compound  space group  functional  vibrational entropy (50 K) [J/(mol K)]  vibrational entropy (100 K) [J/(mol K)]  vibrational entropy (200 K) [J/(mol K)]  vibrational entropy (298 K) [J/(mol K)]  vibrational entropy (600 K) [J/(mol K)]  vibrational entropy (1000 K) [J/(mol K)]  experimental value
LaCaAsTe  No. 160  r²SCAN+rVV10  20.0  60.8  120.0  158.0  226.4  277.2  -
V3MgY4O12  No. 2  r²SCAN+U  16  72  222  358  660  904  -
NiAg2GeS4  No. 1  DFT (r2SCAN)  48.0  108.8  207.2  276.8  409.6  509.6  -
IrRu7O16  No. 71  DFT (r2SCAN)  12  62  211  358  703  991  -
Bi2Ca2Ba  No. 164  r²SCAN+rVV10  46.5  105.5  182.5  230.5  316.5  379.5  -
RuCaO4  No. 60  DFT (r2SCAN)  9.6  33.0  82.2  123.6  212.4  285.6  -
Al2SiO5  No. 58  DFT (r2SCAN)  1.6  12.8  51.2  92.8  196.8  289.6  standard entropy = 91.396 J/(mol K) (andalusite, 298 K, optimised to fit calorimetry and reversal experiments, calorimetry plus phase equilibria)
SmNiGa2  Cmmm  DFT (r2SCAN)  16.4  52.8  108.8  145.6  213.6  264.4  -